Simulation summary

NbWPtAl₃ (space group No. 160)
functional: HSE06 hybrid DFT
unit cell volume (hexagonal axes): 270.2 Å³
number of atoms in the cell: 18

MgNiCl₄ (space group No. 74)
functional: r2SCAN+U
unit cell volume: 517.4 Å³
number of formula units Z: 4

Cu2SiO3 (space group P21)
functional: r2SCAN meta-GGA
unit cell volume: 844.8 Å³
number of formula units Z: 10

Ag3Sb (space group Pmmn)
functional: DFT (PBEsol)
unit cell volume: 149.0 Å³
number of atoms in the cell: 8

YSH (space group No. 187)
functional: r2SCAN meta-GGA
unit cell volume: 45.53 Å³
number of atoms in the cell: 3
volume per atom: 15.18 Å³

quartz (silica) (space group No. 154)
functional: DFT (PBEsol)
unit cell volume (Z = 3): 115.5 Å³
volume per atom: 12.83 Å³

β-silicon nitride
functional: r2SCAN meta-GGA
unit cell volume: 145.6 Å³
number of formula units Z: 2

NiHfTe4 (space group Pmn21)
functional: r2SCAN+rVV10
unit cell volume: 658.3 Å³
number of formula units Z: 4
volume per atom: 27.43 Å³

CsYZnTe₃ (space group No. 63)
functional: r2SCAN meta-GGA
unit cell volume: 886.1 Å³
number of atoms in the cell: 24

InGaS₃ (space group No. 161)
functional: PET-OMat-S (machine-learned potential)
unit cell volume (hexagonal axes, 30 atoms): 624.7 Å³

Y₂OTe₂ (space group No. 187)
functional: SevenNet-0+D3(BJ) (machine-learned potential)
unit cell volume: 135.1 Å³
number of atoms in the cell: 5
volume per atom: 27.03 Å³

Ir2InB (space group Cmcm)
functional: PET-OMat-S (machine-learned potential)
unit cell volume: 225.2 Å³
number of formula units Z: 4

Ga₂Al₂PSb₃ (space group No. 25)
functional: PET-OMat-S (machine-learned potential)
unit cell volume: 220.5 Å³
number of formula units Z: 1
volume per atom: 27.56 Å³

BiNiNpO6 (space group P-31c)
functional: r2SCAN+U
unit cell volume (18 atoms): 245.9 Å³

InB₂AsSb₂ (space group No. 156)
functional: MACE-MPA-0 (machine-learned potential)
unit cell volume: 132.2 Å³
number of formula units Z: 1

Ag₁₂Sn₃Sb (space group No. 25)
functional: DFT (PBEsol)
unit cell volume (Z = 1): 292.2 Å³

Nb₃WB₄ (space group No. 8)
functional: PET-OMat-S (machine-learned potential)
unit cell volume: 180.1 Å³
number of formula units Z: 2

InSbO₄ (indium antimonate) (space group No. 14)
functional: r2SCAN meta-GGA
unit cell volume: 146.6 Å³
number of formula units Z: 2

AuCu₃Al₂ (space group No. 141)
functional: EAM (force field)
unit cell volume (24 atoms): 349.9 Å³

Li₂Ni₃TeO₈ (space group No. 12)
functional: r2SCAN+U
unit cell volume (28 atoms): 289.0 Å³
volume per atom: 10.32 Å³

Na₂SrSnCl₆ (space group No. 146)
functional: DFT-LDA
unit cell volume (hexagonal axes, 30 atoms): 782.0 Å³

Ba₂ZnGa₃ (space group No. 69)
functional: r2SCAN meta-GGA
unit cell volume (48 atoms): 1378 Å³

Y₂NiSnSe₆ (space group No. 14)
functional: r2SCAN+rVV10
unit cell volume (20 atoms): 450.0 Å³

InTiAs₂ (space group No. 156)
functional: RPBE
unit cell volume: 111.8 Å³
number of formula units Z: 1